Simulation summary

| Crystal | Method | Remark | Result |
|---|---|---|---|
| 1L-MoSTe/1L-InSe | r2SCAN+rVV10 with HSE06 band edges | - | conduction band offset ΔE_c (positive if lower in InSe) 0.756 eV |
| 1L-TiNBr/1L-In2Se3-tet | r2SCAN+rVV10 with HSE06 band edges | unreliable, as it has next to no gap | conduction band offset ΔE_c (positive if lower in In2Se3-tet) -1.057 eV |
| phosphorene on PtSe2 | r2SCAN+rVV10 with HSE06 band edges | - | conduction band offset ΔE_c (positive if lower in PtSe2) 0.229 eV |
| 1L-PtS2/1L-MoTe2 | r2SCAN+rVV10 with HSE06 band edges | - | conduction band offset ΔE_c (positive if lower in MoTe2) -0.412 eV |
| WSeS on PtSTe | r2SCAN+rVV10 with HSE06 band edges | - | conduction band offset ΔE_c (positive if lower in PtSTe) -0.173 eV |
| 1L-ZrSe2/1L-HfSeS | r2SCAN+rVV10 with HSE06 band edges | - | conduction band offset ΔE_c (positive if lower in HfSeS) -0.179 eV |
| 1L-MgCl2/1L-PtSeS | r2SCAN+rVV10 with HSE06 band edges | - | conduction band offset ΔE_c (positive if lower in PtSeS) 2.85 eV |
| HfSSe on MoTe2 | r2SCAN+rVV10 with HSE06 band edges | - | conduction band offset ΔE_c (positive if lower in MoTe2) -0.985 eV |
| PtSTe on phosphorene | r2SCAN+rVV10 with HSE06 band edges | - | conduction band offset ΔE_c (positive if lower in phosphorene) -0.012 eV |
| 1L-HfNI/1L-SnSe | r2SCAN+rVV10 with HSE06 band edges | - | conduction band offset ΔE_c (positive if lower in SnSe) -0.732 eV |
| 1L-AlOCl/1L-ZrS2 | r2SCAN+rVV10 with HSE06 band edges | - | conduction band offset ΔE_c (positive if lower in ZrS2) 3.67 eV |
| 1L-TeO2/1L-MgAl2Se4 | r2SCAN+rVV10 with HSE06 band edges | - | conduction band offset ΔE_c (positive if lower in MgAl2Se4) 0.333 eV |
| Bi2Te3 on WS2 | r2SCAN+rVV10 with HSE06 band edges | - | conduction band offset ΔE_c (positive if lower in WS2) -1.22 eV |
| 1L-MoSe2/1L-SnSb2Te4 | r2SCAN+rVV10 with HSE06 band edges | - | conduction band offset ΔE_c (positive if lower in SnSb2Te4) 0.608 eV |